Simulation summary

Task: estimate the DFT (r2SCAN) result for the (100) surface of GeSb2Ti5 [I4/mcm, no. 140] (top layer Ti, then Sb).
Answer: work function Φ 4.19 eV

Task: estimate the r2SCAN+SOC result for the (110) surface of Ca5RhPd4 [P4/mmm] (9.9 Å film).
Answer: work function Φ 3.06 eV

Q: What does DFT (r2SCAN) give for the (10-11) surface of Ca2GePd3 [R-3m, no. 166] (top layer Ca, then Pd2Ge)?
A: The work function Φ is 1.91 eV.

Task: estimate the r2SCAN+rVV10 result for the (041) surface of CNb2Ti [Cmmm, no. 65].
Answer: work function Φ 3.37 eV

Task: estimate the DFT (r2SCAN) result for the (0001) surface of BaNi2Ga [R-3m] (ending in half a plane of Ba over Ni).
Answer: work function Φ 1.75 eV

Q: What does DFT (r2SCAN) give for the (11-20) surface of BHf5Sb3 [P63/mcm, no. 193]?
A: The work function Φ is 4.24 eV.

Q: What does r2SCAN+rVV10 give for the (10-17) surface of I2OTb2 [R-3m, no. 166]?
A: The work function Φ is 2.72 eV.

Q: What does DFT (r2SCAN) give for the (001) surface of Ir3NiTi4 [I4/mmm, no. 139] (top layer a half layer of Ir, then 2 Ti, NiIr, 2 Ti, 2 Ir and 2 Ti)?
A: The work function Φ is 4.04 eV.

Task: estimate the DFT (r2SCAN) result for the (011) surface of B4Fe2Mo [Immm, no. 71] (top layer Fe, then B).
Answer: work function Φ 4.53 eV

Q: What does DFT (r2SCAN) give for the (111) surface of B2 AuY [Pm-3m, no. 221] (top layer a half layer of Au, then Y)?
A: The work function Φ is 3.02 eV.

Q: What does DFT (r2SCAN) give for the (100) surface of AgCaYZn [P4mm, no. 99] (top layer AgZn, then CaY)?
A: The work function Φ is 3.88 eV.

Q: What does DFT (r2SCAN) give for the (100) surface of marcasite-type NiSe2 [Pnnm] (ending in half a plane of Ni over Se)?
A: The work function Φ is 5.04 eV.

Q: What does DFT (LDA) give for the (101) surface of ReV2 [I4/mmm, no. 139]?
A: The work function Φ is 4.13 eV.

Q: What does r2SCAN+rVV10 give for the (0001) surface of CRe2 [P63/mmc, no. 194]?
A: The work function Φ is 5.84 eV.

Task: estimate the DFT (r2SCAN) result for the (110) surface of MnAl10 [Fd-3m] (ending in MnAl5 over 5 Al).
Answer: work function Φ 4.34 eV

Q: What does DFT (r2SCAN) give for the (0001) surface of B6Fe2Gd5 [R-3m, no. 166] (top layer Gd, then 2 Gd)?
A: The work function Φ is 2.86 eV.